Computed values

r²SCAN run on Pt2Sb [Aea2] finished: convex hull distance ΔE_hull = 5 meV atom⁻¹, crystal binding energy relative to isolated atoms = 4.97 eV per atom, DOS at EF = 0.47 per eV per atom, unenhanced Sommerfeld coefficient γ = 3.36 mJ/(mol K²), theoretical density = 15.02 g/cm³, formation energy per atom including spin-orbit coupling = -0.291 eV per atom
r2SCAN, harmonic, at constant volume run on Ag6MnSe8Ta [F-43m] finished: harmonic heat capacity CV at 298 K (r2SCAN) = 382 J/(mol K)
r²SCAN run on Ce2PmSmN4 [P2/m] finished: convex hull distance ΔE_hull = 0.0 meV atom⁻¹, DOS at EF = 0.52 per eV per atom, unenhanced Sommerfeld coefficient γ = 9.76 mJ/(mol K²), theoretical density = 8.04 g/cm³, μ_tot (excl. Pm 4f and Sm 4f moments) = 0.00 μB per formula unit
PBEsol+DMFT run on Nb2CrMn [Fm-3m] finished: electronic specific heat coefficient Cel/T = 9.712 mJ/(mol K²)
r²SCAN run on AgAu2MgZn [P21/m] finished: convex hull distance ΔE_hull = 44 meV atom⁻¹, crystal binding energy relative to isolated atoms = 2.88 eV per atom, DOS at EF = 0.24 per eV per atom, unenhanced Sommerfeld coefficient γ = 2.80 mJ/(mol K²), theoretical density = 11.72 g/cm³, formation energy per atom including spin-orbit coupling = -0.309 eV per atom
PBEsol+DMFT run on Co2Ni3 [I4/mmm] finished: electronic specific heat coefficient Cel/T = 114.55 mJ/(mol K²)
r²SCAN run on AlAs3V12 [Pmmm] finished: convex hull distance ΔE_hull = 27 meV atom⁻¹, crystal binding energy relative to isolated atoms = 4.70 eV per atom, DOS at EF = 1.10 per eV per atom, unenhanced Sommerfeld coefficient γ = 41.6 mJ/(mol K²), theoretical density = 6.78 g/cm³
r2SCAN, harmonic, at constant volume run on double perovskite O6Sr2WZn [P21/c] finished: harmonic heat capacity CV at 298 K (r2SCAN) = 201 J/(mol K)
r2SCAN+U run on AmCe4O9 [Imm2] finished: DOS at EF = 0.59 per eV per atom, unenhanced Sommerfeld coefficient γ = 19.5 mJ/(mol K²), theoretical density = 7.63 g/cm³, density of states at the Fermi level with spin-orbit coupling = 0.68 per eV per atom
r²SCAN run on Ag2MnS4Tl [I-42m] finished: convex hull distance ΔE_hull = 108 meV atom⁻¹, crystal binding energy relative to isolated atoms = 3.19 eV per atom, DOS at EF = 0.25 per eV per atom, unenhanced Sommerfeld coefficient γ = 4.72 mJ/(mol K²), theoretical density = 5.39 g/cm³, formation energy per atom including spin-orbit coupling = -0.313 eV per atom
PBEsol+DMFT run on NbNiCo2 [P4/mmm] finished: electronic specific heat coefficient Cel/T = 21.068 mJ/(mol K²)
r2SCAN+U run on O3VY [C2/c] finished: constant-volume heat capacity (Cv, 50 K) = 11.0 J/(mol K), constant-volume heat capacity (Cv, 100 K) = 36.0 J/(mol K), constant-volume heat capacity (Cv, 200 K) = 76.5 J/(mol K), constant-volume heat capacity (Cv, 298 K) = 97.0 J/(mol K), constant-volume heat capacity (Cv, 600 K) = 116.5 J/(mol K), constant-volume heat capacity (Cv, 1000 K) = 121.5 J/(mol K)
r²SCAN run on In6Sn2Zn [C2/m] finished: convex hull distance ΔE_hull = 87 meV atom⁻¹, crystal binding energy relative to isolated atoms = 2.40 eV per atom, DOS at EF = 0.42 per eV per atom, unenhanced Sommerfeld coefficient γ = 9.00 mJ/(mol K²), theoretical density = 7.18 g/cm³, formation energy per atom including spin-orbit coupling = 0.084 eV per atom
r²SCAN run on BaMg2O7Si2 [C2/c] finished: constant-volume heat capacity (Cv, 50 K) = 35 J/(mol K), constant-volume heat capacity (Cv, 100 K) = 83 J/(mol K), constant-volume heat capacity (Cv, 200 K) = 157 J/(mol K), constant-volume heat capacity (Cv, 298 K) = 204 J/(mol K), constant-volume heat capacity (Cv, 600 K) = 265 J/(mol K), constant-volume heat capacity (Cv, 1000 K) = 286 J/(mol K)
PBEsol+DMFT run on VPSe [Immm] finished: electronic specific heat coefficient Cel/T = 9.951 mJ/(mol K²)
PBEsol+DMFT run on MoN2NbZr [R3m], on the lattice of HfZrNbN2 finished: electronic specific heat coefficient Cel/T = 6.065 mJ/(mol K²)
r2SCAN+U run on Br8Ce2K [P-1] finished: convex hull distance ΔE_hull = 53 meV atom⁻¹, DOS at EF = 0.79 per eV per atom, unenhanced Sommerfeld coefficient γ = 20.5 mJ/(mol K²), theoretical density = 4.61 g/cm³
r²SCAN run on AlAu4CaIn2 [R-3m] finished: convex hull distance ΔE_hull = 108 meV atom⁻¹, crystal binding energy relative to isolated atoms = 3.46 eV per atom, DOS at EF = 0.30 per eV per atom, unenhanced Sommerfeld coefficient γ = 5.60 mJ/(mol K²), theoretical density = 10.82 g/cm³, formation energy per atom including spin-orbit coupling = -0.443 eV per atom
r2SCAN+rVV10 run on Sn3Te3Se [P21/m] finished: convex hull distance ΔE_hull = 54 meV atom⁻¹, crystal binding energy relative to isolated atoms = 3.20 eV per atom, DOS at EF = 0.38 per eV per atom, unenhanced Sommerfeld coefficient γ = 6.30 mJ/(mol K²), theoretical density = 6.28 g/cm³, formation energy per atom including spin-orbit coupling = -0.245 eV per atom
r2SCAN+rVV10 run on Tl4ThTe4 [C2/m] finished: constant-volume heat capacity (Cv, 50 K) = 161.1 J/(mol K), constant-volume heat capacity (Cv, 100 K) = 203.4 J/(mol K), constant-volume heat capacity (Cv, 200 K) = 218.7 J/(mol K), constant-volume heat capacity (Cv, 298 K) = 222.3 J/(mol K), constant-volume heat capacity (Cv, 600 K) = 224.1 J/(mol K), constant-volume heat capacity (Cv, 1000 K) = 224.1 J/(mol K)
r2SCAN, harmonic, at constant volume run on Hf2IrNZr [Cmcm] finished: harmonic heat capacity CV at 298 K (r2SCAN) = 112.5 J/(mol K)
r²SCAN run on Sc6TiSe8 [Fm-3m] finished: convex hull distance ΔE_hull = 31 meV atom⁻¹, crystal binding energy relative to isolated atoms = 5.09 eV per atom, DOS at EF = 0.40 per eV per atom, unenhanced Sommerfeld coefficient γ = 14.2 mJ/(mol K²), theoretical density = 4.95 g/cm³
PBEsol+DMFT run on AuGa4PdSc2 [Amm2] finished: electronic specific heat coefficient Cel/T = 4.896 mJ/(mol K²)
PBEsol+DMFT run on FeNb2 [I4/mmm] finished: electronic specific heat coefficient Cel/T = 16.242 mJ/(mol K²)